CaIn2P2 (P63/mmc), absolute temperature 600 K by r2SCAN => frequency ω at which the normalized cumulative κ_L of 100 nm grains reaches 50% 61 1/cm, frequency ω at which the normalized cumulative κ_L of 100 nm grains reaches 90% 163 1/cm
BeSnN2 (Pna21), at 600 K by r2SCAN => frequency ω at which the normalized cumulative κ_L of 100 nm grains reaches 50% 98 1/cm, frequency ω at which the normalized cumulative κ_L of 100 nm grains reaches 90% 385 1/cm
GeHfS3 (Pnma), absolute temperature 300 K by r2SCAN+rVV10 => frequency ω at which the normalized cumulative κ_L of 100 nm grains reaches 50% 63 1/cm, frequency ω at which the normalized cumulative κ_L of 100 nm grains reaches 90% 118 1/cm
clinopyroxene CaCoO6Si2, absolute temperature 300 K by r2SCAN+U => frequency ω at which the normalized cumulative κ_L of 100 nm grains reaches 50% 116 1/cm, frequency ω at which the normalized cumulative κ_L of 100 nm grains reaches 90% 329 1/cm